Crystal	Symmetry	System	Method	Remark	Result	measured
cotunnite HfO2	Pnma	-1% uniaxial strain along [010]	r²SCAN	-	lowest optical phonon at the zone centre (negative if imaginary) 85.83 cm⁻¹; mean electronic relative permittivity 5.324; long-wavelength refractive index (mean over directions) 2.307	unstrained HfO2 (phase not stated): electronic permittivity 4 (refractive index squared), refractive index 1.95 (infrared)
KCr3Se3	P63/m	-	r²SCAN	-	electron density of states mass 3.2 m_e; effective density of conduction states at 300 K 1.5e+20 per cm³; distance to the next conduction band of its spin 0.03 eV; hole mass 5.9 m_e; hole density of states mass 9.2 m_e; effective density of valence states at 300 K 7e+20 per cm³	-
cerium(III) thioborate (CeBS3)	Pna21	(110) surface plane, B termination above 2 S	r²SCAN	-	surface energy 0.54 J/m²	-
Mn3Ga(001) (I4/mmm)/AlP(100) (F-43m) stack	-	-	r2SCAN+rVV10 with HSE06 band edges	this method failed a lab check: a barrier's change between two metals on one substrate	electron barrier 0.91 eV; hole barrier 1.36 eV	-
C3H7ClN8	P-1	-	r2SCAN+rVV10	-	energy above hull 230 meV/atom; cohesive energy 4.26 eV/atom; density 1.78 g/cm³	-
PbTbCuSe3	Pnma	-	r²SCAN	-	mean Bader basin volume (Pb) 24.9 Å³; mean Bader basin volume (Tb) 16.6 Å³; mean Bader basin volume (Cu) 14.3 Å³; mean Bader basin volume (Se) 30.3 Å³	-
gadolinium orthoaluminate (GdAlO3)	Imma	-	r²SCAN	-	mean spins with what they induce (Gd) 7 μB	-
GeAsTe3	P21/m	(001) surface, ending in As over Te	r2SCAN+rVV10	-	work function 4.24 eV	-
NaTl2RuF6	Fm-3m	-	r²SCAN	-	formation energy -2.19 eV per atom	-
Ca3Mn2Cu2As4	P-3m1	-	HSE06	-	calculated band gap 0.51 eV	-
barium squarate (BaC4O4)	I4/mcm	T = 300 K	r²SCAN	-	cubic forces at classical thermal displacements percent of harmonic 13; four phonon percent of heat carrying phonons scattering 14; tunnelling percent of conductivity 5	-
Pt4Au	I4/m	-	PBEsol	-	lowest optical phonon at the zone centre (negative if imaginary) 96.66 cm⁻¹	-